Simulation summary

compound, space group, method, result
TbCo4B, P6/mmm, DFT-r2SCAN, Im ε_inter at ħω = 3 eV 14; Im ε_inter at ħω = 5 eV 6.8
NbPd8Zn2, C2/m, DFT-r2SCAN, Im ε_inter at ħω = 0.5 eV 86; Im ε_inter at ħω = 0.75 eV 49; Im ε_inter at ħω = 1 eV 47; Im ε_inter at ħω = 1.25 eV 38; Im ε_inter at ħω = 1.5 eV 35; Im ε_inter at ħω = 2 eV 35
LaYAuSi3, "Fmmm, #69", DFT-r2SCAN, Im ε_inter at ħω = 3 eV 14; Im ε_inter at ħω = 5 eV 7.6
BaInGe2, "Pnma, #62", DFT-r2SCAN, Im ε_inter at ħω = 3 eV 16; Im ε_inter at ħω = 5 eV 5.9
ZrAgB, Cmcm, DFT-r2SCAN, Im ε_inter at ħω = 3 eV 15; Im ε_inter at ħω = 5 eV 9.0
NbMo14Cr, "P4/mmm, #123", DFT-r2SCAN, Im ε_inter at ħω = 0.5 eV 26; Im ε_inter at ħω = 0.75 eV 21; Im ε_inter at ħω = 1 eV 22; Im ε_inter at ħω = 1.25 eV 23; Im ε_inter at ħω = 1.5 eV 29; Im ε_inter at ħω = 2 eV 33
Yb3Ga8, "Immm, #71", DFT-r2SCAN, Im ε_inter at ħω = 3 eV 18; Im ε_inter at ħω = 5 eV 7.3
Mg2RhIn3, "P6_3/mmc, #194", DFT-r2SCAN, Im ε_inter at ħω = 0.5 eV 81; Im ε_inter at ħω = 0.75 eV 39; Im ε_inter at ħω = 1 eV 27; Im ε_inter at ħω = 1.25 eV 29; Im ε_inter at ħω = 1.5 eV 29; Im ε_inter at ħω = 2 eV 24
YIr3Si2, "P6/mmm, #191", DFT-r2SCAN, Im ε_inter at ħω = 0.5 eV 58; Im ε_inter at ħω = 0.75 eV 20; Im ε_inter at ħω = 1 eV 15; Im ε_inter at ħω = 1.25 eV 11; Im ε_inter at ħω = 1.5 eV 9.8; Im ε_inter at ħω = 2 eV 15
Y5RhIn2, "Pbam, #55", DFT-r2SCAN, Im ε_inter at ħω = 0.5 eV 68; Im ε_inter at ħω = 0.75 eV 38; Im ε_inter at ħω = 1 eV 33; Im ε_inter at ħω = 1.25 eV 28; Im ε_inter at ħω = 1.5 eV 21; Im ε_inter at ħω = 2 eV 16
Ba2Ga7Ge, "P-4m2, #115", DFT-r2SCAN, Im ε_inter at ħω = 3 eV 18; Im ε_inter at ħω = 5 eV 5.7
LaZrIn6, "P4/mmm, #123", DFT-r2SCAN, Im ε_inter at ħω = 0.5 eV 101; Im ε_inter at ħω = 0.75 eV 41; Im ε_inter at ħω = 1 eV 22; Im ε_inter at ħω = 1.25 eV 22; Im ε_inter at ħω = 1.5 eV 34; Im ε_inter at ħω = 2 eV 27